Simulation summary

* TlInBr$_{3}$ (R3, rhombohedral), point defect $\mathrm{Al_{Tl}}$ (site 1 of 2), 1/6 substitution: GGA-PBEsol energy of substitution 1.52 eV
* InAl$_{6}$P$_{4}$As$_{3}$ (R3m, rhombohedral), point defect $\mathrm{S_{P}}$ (site 3 of 4), 1/12 substitution: GGA-PBEsol (remark: doubtful: it relaxed to a cell whose proportions differ from the given one's by over 8%) energy of substitution 0.32 eV
* Ti$_{2}$InN MAX phase, point defect $\mathrm{Ag_{Ti}}$, 1/16 substitution: GGA-PBEsol energy of substitution 3.22 eV
* Ti$_{3}$Pt$_{2}$Si$_{3}$ (Cmcm, orthorhombic), point defect $\mathrm{Nb_{Ti}}$ (15-fold site), 1/18 substitution: r2SCAN+SOC (remark: doubtful: it includes the strain energy of another functional's geometry) energy of substitution 0.34 eV
* ordered Ta$_{2}$Ga$_{0.5}$Al$_{0.5}$C (P-6m2, hexagonal), point defect $\mathrm{B_{C}}$, 1/8 substitution: r2SCAN+D3(BJ)-ATM+SOC (remark: doubtful: it includes the strain energy of another functional's geometry) energy of substitution 0.09 eV
* ZrRhSn (P-62c), Ir substituting for Rh (9-fold site), 1 in 12: vdW-DF2 (remark: doubtful: it includes the strain energy of another functional's geometry) energy of substitution 0.10 eV
* SrPtGa$_{3}$ (C2/c, monoclinic), point defect $\mathrm{Li_{Ga}}$ (5-fold site), 1/18 substitution: DFT-LDA (remark: doubtful: it includes the strain energy of another functional's geometry) energy of substitution 0.76 eV
* tetragonal perovskite BaTiO$_{3}$, point defect $\mathrm{Ca_{Ba}}$, 1/8 substitution: PET-OMat-S (machine-learned potential) energy of substitution 0.02 eV
* Y$_{4}$ScSe$_{4}$ (I4/m, tetragonal), point defect $\mathrm{La_{Y}}$, 1/16 substitution: PET-MAD-S 1.6 (machine-learned potential) energy of substitution -0.05 eV
* NbS$_{3}$-I (P-1, triclinic), point defect $\mathrm{W_{Nb}}$ (site 2 of 2), 1/8 substitution: r2SCAN+D3(BJ) energy of substitution 2.51 eV
* In$_{4}$GaBAs$_{6}$ (P1, triclinic), point defect $\mathrm{Si_{B}}$, 1/4 substitution: GGA-PBEsol (remark: doubtful) energy of substitution -1.45 eV
* Hf$_{3}$GaN$_{2}$ (P6$_{3}$/mmc, hexagonal), point defect $\mathrm{S_{N}}$, 1/16 substitution: r²SCAN (remark: doubtful) energy of substitution 2.35 eV
* LiLaPtSn (F-43m, cubic), point defect $\mathrm{Pd_{Pt}}$, 1/8 substitution: r²SCAN energy of substitution 0.38 eV
* Zr$_{3}$GeN (Cmcm, orthorhombic), point defect $\mathrm{Mo_{Zr}}$ (14-fold site), 1/18 substitution: HSE energy of substitution 1.89 eV
* Cs$_{4}$Fe$_{2}$O$_{5}$ (C2/c, monoclinic), point defect $\mathrm{Zn_{Fe}}$, 1/8 substitution: r2SCAN+rVV10 (remark: not the ground state; doubtful: it includes the strain energy of another functional's geometry) energy of substitution 0.81 eV
* orthorhombic InVO$_{4}$, point defect $\mathrm{Ir_{In}}$, 1/6 substitution: AM05 (remark: doubtful: it includes the strain energy of another functional's geometry) energy of substitution 2.97 eV
* MnZn$_{2}$WO$_{6}$ (R3, rhombohedral), point defect $\mathrm{Ag_{Mn}}$, 1/4 substitution: r²SCAN (remark: not the ground state) energy of substitution 3.96 eV
* VMo4GeSi2 (C2/c), Al substituting for Ge, 1 in 4: GGA-PBEsol energy of substitution -0.17 eV
* NbW$_{3}$Si$_{8}$ (P4/mmm, tetragonal), point defect $\mathrm{Sb_{Si}}$ (site 4 of 4), 1/32 substitution: r2SCAN-L (remark: doubtful: it includes the strain energy of another functional's geometry) energy of substitution 1.55 eV
* LiBaSb (P6$_{3}$/mmc, hexagonal), point defect $\mathrm{Na_{Li}}$, 1/8 substitution: PBEsol+D3(BJ) (remark: doubtful: it includes the strain energy of another functional's geometry) energy of substitution 0.52 eV
* β-Sr$_{2}$SiO$_{4}$ (P2$_{1}$/c, monoclinic), point defect $\mathrm{Hf_{Sr}}$ (8-fold site), 1/8 substitution: HSE (remark: doubtful: it includes the strain energy of another functional's geometry) energy of substitution 4.48 eV
* ordered W$_{0.75}$Mo$_{0.25}$S$_{1.75}$Te$_{0.25}$ (P3m1, trigonal), point defect $\mathrm{Bi_{Te}}$, 1/4 substitution: r2SCAN+D3(BJ) energy of substitution 1.36 eV
* Ba$_{2}$P$_{7}$Br (P2$_{1}$/m, monoclinic), point defect $\mathrm{Ge_{P}}$ (site 5 of 5), 1/28 substitution: r²SCAN energy of substitution 1.41 eV
* CaFeCoC$_{2}$ (I-4m2, tetragonal), point defect $\mathrm{Cd_{Ca}}$, 1/5 substitution: WC (remark: doubtful: it includes the strain energy of another functional's geometry) energy of substitution 3.08 eV
* Bi$_{2}$Ge$_{3}$O$_{9}$ (P6$_{3}$/m, hexagonal), point defect $\mathrm{Mn_{Bi}}$, 1/4 substitution: HSE energy of substitution -0.29 eV
* pyrite-type PdN$_{2}$, point defect $\mathrm{Ru_{Pd}}$, 1/16 substitution: GGA-PBEsol (remark: doubtful) energy of substitution -0.01 eV
* W$_{3}$Rh$_{5}$ (Amm2, orthorhombic), point defect $\mathrm{Re_{W}}$ (site 1 of 3), 1/12 substitution: HSE energy of substitution 0.24 eV
* In3Se4 (R-3m), Ir substituting for In (6-fold site), 1 in 12: HSE06+D3(BJ) (remark: doubtful) energy of substitution 1.08 eV
* ordered LiIn$_{0.5}$Al$_{0.5}$Se$_{2}$ (I-42m, tetragonal), point defect $\mathrm{Pb_{In}}$, 1/4 substitution: r²SCAN energy of substitution 1.32 eV
* Zn$_{3}$Ta$_{2}$O$_{8}$ (C2/c, monoclinic), point defect $\mathrm{Ga_{Zn}}$ (site 2 of 2), 1/6 substitution: SevenNet-l3i5 (machine-learned potential) energy of substitution 0.61 eV
* roquesite (CuInS$_{2}$), point defect $\mathrm{Hf_{In}}$, 1/8 substitution: AM05 (remark: doubtful: it includes the strain energy of another functional's geometry) energy of substitution -0.81 eV
* K2TeBr6 (P21/c), I substituting for Br (site 2 of 3), 1 in 24: r²SCAN energy of substitution 0.42 eV